## TiTa3Cr8 (space group R3m)
DFT-r2SCAN results
DOS at the Fermi level (SOC included): 0.66 per eV per atom
cohesion energy calculated with SO coupling: 4.54 eV atom⁻¹

## tetragonal PtTaV2 (space group P42/mmc, No. 131)
DFT-r2SCAN results
DOS at the Fermi level (SOC included): 0.87 per eV per atom
cohesion energy calculated with SO coupling: 5.93 eV atom⁻¹

## monoclinic Ag3Pt2Zn4 (space group C2/m, No. 12)
DFT-r2SCAN results
DOS at the Fermi level (SOC included): 0.24 per eV per atom

## orthorhombic AlW5 (space group Cmmm, No. 65)
DFT-r2SCAN results
DOS at the Fermi level (SOC included): 0.44 per eV per atom
cohesion energy calculated with SO coupling: 6.89 eV atom⁻¹

## monoclinic Ba5Pt (space group Cm, No. 8)
DFT-r2SCAN results
DOS at the Fermi level (SOC included): 0.77 per eV per atom

## cubic MoNb6Sn (space group Pm-3, No. 200)
DFT-r2SCAN results
DOS at the Fermi level (SOC included): 0.64 per eV per atom

## tetragonal HfPdPt6 (space group P4/mmm, No. 123)
DFT-r2SCAN results
DOS at the Fermi level (SOC included): 0.86 per eV per atom

## Ca4Pt (space group Cmce)
r2SCAN+rVV10 results
DOS at the Fermi level (SOC included): 0.61 per eV per atom
cohesion energy calculated with SO coupling: 3.32 eV atom⁻¹